First-principles data

r²SCAN+rVV10 run on P4/mmm CoPt(001) on Fm-3m PbSe(100) finished: shortest distance across = 2.34 Å
r²SCAN+rVV10 run on BaZrN2(001) on top of Si(100) finished: shortest distance across = 1.71 Å, interface dipole = -2.67 eV
r²SCAN+rVV10 run on Fm-3m Al(100) on Pa-3 MgSe2(100) finished: shortest distance across = 2.43 Å, interface dipole = -0.94 eV
r²SCAN+rVV10 run on LaPt2(100) on top of Ca2Sn(001) finished: shortest distance across = 2.67 Å, interface dipole = 1.07 eV
r²SCAN+rVV10 run on Fm-3m LaSe(100) on P-421m BaSe3(100) finished: shortest distance across = 2.81 Å, interface dipole = -2.93 eV
r²SCAN+rVV10 run on Ti5Si3(10-10) on top of ScNiSb(110) finished: shortest distance across = 2.48 Å, interface dipole = -0.27 eV
r²SCAN+rVV10 run on NiAl(110) on top of MgCN2(11-20) finished: shortest distance across = 2.06 Å, interface dipole = 1.21 eV
r²SCAN+rVV10 run on Y3Ge4(001) on top of B6P(01-12) finished: shortest distance across = 2.08 Å, interface dipole = -0.71 eV
r²SCAN+rVV10 run on Pm-3m YMg(100) on P-4m2 Ga2AsP(100) [zincblende (110)], fit 3 finished: shortest distance across = 2.63 Å, interface dipole = -1.65 eV
r²SCAN+rVV10 run on TmAu(110) on top of ZnGeN2(010) finished: shortest distance across = 2.14 Å, interface dipole = -1.69 eV
r²SCAN+rVV10 run on Sn(100) on top of NbAs2(001), fit 4 finished: shortest distance across = 2.82 Å, contact potential = 0.0875 eV
r²SCAN+rVV10 run on Fm-3m Pt(110) on Fd-3m La2Zr2O7(110) finished: shortest distance across = 2.03 Å, interface dipole = 2.00 eV
r²SCAN+rVV10 run on Ti(0001) on top of MgPSe3(0001) finished: shortest distance across = 2.40 Å, interface dipole = -0.96 eV
r²SCAN+rVV10 run on Cu3TaS4(100) on top of LiOH(001) finished: shortest distance across = 2.18 Å
r²SCAN+rVV10 run on Bi4Se3(0001) on top of MgCl2(0001) finished: shortest distance across = 3.76 Å, interface dipole = 0.189 eV
r²SCAN+rVV10 run on Cr2AlC(0001) on top of La3TaO7(110) finished: shortest distance across = 2.02 Å, interface dipole = 1.78 eV